crystal & symmetry & theory & result \\
\hline
Ga2TiO5 & C2/c & r²SCAN & √⟨u²⟩ per Cartesian component for Ga at 298 K 0.070 angstrom; √⟨u²⟩ per Cartesian component for Ti at 298 K 0.078 angstrom; √⟨u²⟩ per Cartesian component for O at 298 K 0.076 angstrom \\
Sr3Ga2As4 & C2/c, #15 & r2SCAN+rVV10 & √⟨u²⟩ per Cartesian component for Sr at 298 K 0.110 angstrom; √⟨u²⟩ per Cartesian component for Ga at 298 K 0.096 angstrom; √⟨u²⟩ per Cartesian component for As at 298 K 0.095 angstrom \\
strontium tellurate (SrTeO4) & Pbcn, #60 & r²SCAN & √⟨u²⟩ per Cartesian component for Sr at 298 K 0.098 angstrom; √⟨u²⟩ per Cartesian component for Te at 298 K 0.074 angstrom; √⟨u²⟩ per Cartesian component for O at 298 K 0.102 angstrom \\
YTiSbO6 & P312, #149 & r²SCAN & √⟨u²⟩ per Cartesian component for Y at 298 K 0.072 angstrom; √⟨u²⟩ per Cartesian component for Ti at 298 K 0.071 angstrom; √⟨u²⟩ per Cartesian component for Sb at 298 K 0.060 angstrom; √⟨u²⟩ per Cartesian component for O at 298 K 0.078 angstrom \\